Computed values

Au2Se in R-3m / r2SCAN+rVV10 / total magnetic moment per formula unit 0.00 Bohr magnetons
InSe in Pbca / r2SCAN+rVV10 / total magnetic moment per formula unit 0.00 Bohr magnetons
Pt9Al in P-62m / PBEsol / total magnetic moment per formula unit 0.00 Bohr magnetons
Pd5In2 in Ibam / r2SCAN / total magnetic moment per formula unit 0.00 Bohr magnetons
HfCrSi2C4 in P3m1 / LDA (remark: another spin order may be lower) / total magnetic moment per formula unit 1.82 Bohr magnetons
EuCu5Sn in P6_3/mmc / PBE+U / total magnetic moment per formula unit 0.00 Bohr magnetons
GeSiTe3 in P1 / r2SCAN+rVV10 / total magnetic moment per formula unit 0.00 Bohr magnetons
Ca3Fe2O5Br2 in I4/mmm / LDA (remark: other calculations of this phase find no net moment) / total magnetic moment per formula unit 7.22 Bohr magnetons
Ga4SnO7 in Pmn2_1 / r2SCAN / total magnetic moment per formula unit 0.00 Bohr magnetons
AgAlP2S6 in C2 / rev-vdW-DF2 / total magnetic moment per formula unit 0.00 Bohr magnetons
Cr2P3O10 in P2_1/m / r2SCAN+U / total magnetic moment per formula unit 0.00 Bohr magnetons
Cu4Zn3Si in R-3m / r2SCAN / total magnetic moment per formula unit 0.00 Bohr magnetons
Li2Cu2TeO6 in C2/m / r2SCAN / total magnetic moment per formula unit 0.00 Bohr magnetons
PtGeS in Pca2_1 / r2SCAN / total magnetic moment per formula unit 0.00 Bohr magnetons
Nb2Cr2C3 in Cmcm / r2SCAN / total magnetic moment per formula unit 0.00 Bohr magnetons
marcasite FeTe2 in Pnnm / r2SCAN / total magnetic moment per formula unit 0.00 Bohr magnetons
RbAuO2 in Pmn2_1 / r2SCANh / total magnetic moment per formula unit 0.00 Bohr magnetons
tetragonal rutile vanadium(IV) oxide / AM05 / total magnetic moment per formula unit 0.99 Bohr magnetons
stannite CZSiS / r2SCAN+rVV10 / total magnetic moment per formula unit 0.00 Bohr magnetons
Cu5Sn4 in Imm2 / r2SCAN / total magnetic moment per formula unit 0.00 Bohr magnetons
Ti3Ag2 in I4/mmm / r2SCAN / total magnetic moment per formula unit 0.00 Bohr magnetons
CsCl-type cobalt monosilicide / rSCAN / total magnetic moment per formula unit 0.90 Bohr magnetons
Ba3CaFe2S9 in P3m1 / rMS-RPBEl (remark: not the ground state) / total magnetic moment per formula unit 0.04 Bohr magnetons
Ba4Pt3Si in Amm2 / r2SCAN / total magnetic moment per formula unit 0.00 Bohr magnetons
SrAu2Ga5 in P4mm / r2SCAN / total magnetic moment per formula unit 0.00 Bohr magnetons
Zr2Fe3Ni in P6_3/mmc / r2SCAN / total magnetic moment per formula unit 0.00 Bohr magnetons
BaPbCr2O5 in Pnma / r2SCAN+U / total magnetic moment per formula unit 0.00 Bohr magnetons
HfNi3H4 in P63mc / r2SCAN / total magnetic moment per formula unit 0.00 Bohr magnetons
CaLaLuO4 in Pnma / PBE0 / total magnetic moment per formula unit 0.00 Bohr magnetons
BaHf4Se8 in R-3m / r2SCAN / total magnetic moment per formula unit 0.00 Bohr magnetons
Sr2Ca2Bi2O in I4/mmm / r2SCAN / total magnetic moment per formula unit 0.00 Bohr magnetons
FeCoNi2B2 in Fmm2 / LDA / total magnetic moment per formula unit 3.41 Bohr magnetons